First-principles data

* La5SbTe4 in #139: r²SCAN+rVV10, with independent particles extinction coefficient k of the film at 365 nm 0.97, n (film, λ = 365 nm) 2.73